DFT results

| Crystal | Symmetry | Method | Result |
|---|---|---|---|
| InZr3C | Pm-3m | DFT-r2SCAN | unit-cell volume (Z = 1) 95.25 Å³ |
| zinc blende cadmium(II) telluride | F-43m | PET-OMAD-S (machine-learned potential) | unit-cell volume (8 atoms) 274.1 Å³; volume per atom 34.26 Å³ |
| VCaS3 | Pnma | DFT-r2SCAN | unit-cell volume (20 atoms) 380.9 Å³ |
| Al5PAs3Sb | Cm | GFN1-xTB (tight binding) | unit-cell volume 443.5 Å³; number of formula units Z 2; volume per atom 22.18 Å³ |
| LiBGeO4 | I-4 | DFT-PBEsol | unit-cell volume 140.4 Å³; number of atoms in the cell 14; volume per atom 10.03 Å³ |
| germanium ditelluride | P21/c | rVV10 | unit-cell volume 397.8 Å³; number of atoms in the cell 12 |
| GaScAg2SSe3 | P1 | SG4 | unit-cell volume 193.5 Å³; number of atoms in the cell 8 |
| GaAg2Ca3 | P4/mmm | DFT-r2SCAN | unit-cell volume 148.7 Å³; number of formula units Z 1 |